Simulation summary

Crystal; Space group; Theory; Result
As2 Pd1 Sc1; P4/nmm; HSE; "unit cell volume 140.5 Å³; number of formula units Z 2"
Pb1 W3; Cmcm; r²SCAN; "conventional cell volume 3166 Å³; number of formula units Z 40; volume per atom 19.79 Å³"
zinc-blende CdTe; F-43m; PET-OMat-S+D3(BJ) (machine-learned potential); "volume of the unit cell 277.8 Å³; number of formula units Z 4"
SrMgHg2In2; P-3m1; GGA-PBEsol; "cell volume 152.4 Å³; number of atoms in the cell 6"
In1 Mg3 Pd2; P4/mmm; GGA-PBEsol; "cell volume 106.2 Å³; number of atoms in the cell 6; volume per atom 17.71 Å³"
Be1 Hg3 Se4; I-42m; HSEsol; "volume of the conventional unit cell 397.0 Å³; number of atoms in the cell 16; volume per atom 24.81 Å³"
uranium tetraboride; Pmmm; GGA-PBE; "conventional cell volume 101.9 Å³; number of formula units Z 2"
Cd4 Hg1 S5; I-4m2; PET-OMAD-S (machine-learned potential); "unit cell volume 497.0 Å³; number of formula units Z 2"
Al22 Gd1 O34; P-1; r²SCAN; "unit-cell volume 609.3 Å³; number of atoms in the cell 57; volume per atom 10.69 Å³"
Co1 Ta1 Te2; P3m1; r2SCAN+rVV10; "cell volume 94.64 Å³; number of atoms in the cell 4; volume per atom 23.66 Å³"
Fe1 Ni3; Cmmm; MACE-MPA-0 (machine-learned potential); "volume of the conventional unit cell 89.44 Å³; number of formula units Z 2"
La1 Sb3 Se6; P21/m; r2SCAN+rVV10; "unit cell volume 576.0 Å³; number of formula units Z 2"
N2 S1 Sb1 Ti4; P-6m2; MACE-MPA-0 (machine-learned potential); volume of the conventional unit cell (Z = 1) 106.0 Å³
IrO2; P42/mnm; TM; "cell volume 64.76 Å³; number of formula units Z 2"
BeSnAsP; Cc; r2SCANh; "conventional cell volume (16 atoms) 334.1 Å³; volume per atom 20.88 Å³"
TiNbCu6; Pmm2; GGA-PBEsol; "cell volume V 102.1 Å³; number of atoms in the cell 8"
Co2 Ni3 Th1; Cmmm; r²SCAN; "cell volume V 166.9 Å³; number of formula units Z 2"
Cr1 W3; Pm-3n; LAK; cell volume V (8 atoms) 121.7 Å³
silicon; Cmcm; CHGNet 0.3.0 (machine-learned potential); unit cell volume (4 atoms) 60.86 Å³
Be2 F8 K3 Na1; P-3m1; GGA-PBE; "unit cell volume 206.5 Å³; number of formula units Z 1"
Pt1 Se1 Y1; P4/nmm; r2SCAN+rVV10; "unit cell volume (6 atoms) 127.4 Å³; volume per atom 21.23 Å³"
Ag2 Se2 Si1 Te1; Imm2; PET-MAD-S 1.6 (machine-learned potential); "unit cell volume 321.3 Å³; number of atoms in the cell 12"
Pd3 Y2; Cmce; r²SCAN; volume of the unit cell (Z = 4) 413.4 Å³
Ge1 Ni1 Sm1; Pnma; r²SCAN; "unit cell volume 221.3 Å³; number of formula units Z 4"
Na1 O4 Pd3; Pm-3n; r²SCAN; volume of the unit cell (Z = 2) 182.1 Å³
BiSbTe3; Pmn21; r2SCAN+D3(BJ); "cell volume V 686.7 Å³; number of formula units Z 4; volume per atom 34.33 Å³"
Hf1 P4 Ti3; P3m1; r²SCAN; "cell volume V 129.0 Å³; number of formula units Z 1"
RbNiAlF6; Imma; PBE+U; cell volume V (Z = 4) 518.0 Å³
Nb2 S3 Se1; R-3m; r2SCAN+rVV10; "volume of the conventional unit cell (hexagonal axes) 744.1 Å³; number of formula units Z 6; volume per atom 20.67 Å³"
K2 O7 Si2 Zr1; P21/c; r²SCAN; "cell volume (48 atoms) 674.4 Å³; volume per atom 14.05 Å³"
La3 Pb1 Ru1; Pm-3m; SOGGA; cell volume V (Z = 1) 154.2 Å³
Ca2 Nb1 O3; C2/m; GGA-PBEsol; unit cell volume (12 atoms) 144.9 Å³